Q: What does r2SCAN with the gap of HSE06, with independent particles give for GaGeO3 in P-31m?
A: The imaginary part of the film's refractive index at 365 nm is 0.00 and the film refractive index at 365 nm is 1.99.

Task: estimate the r2SCAN, with independent particles result for rocksalt protactinium nitride.
Answer: imaginary part of the film's refractive index at 365 nm 0.77 and film refractive index at 365 nm 2.67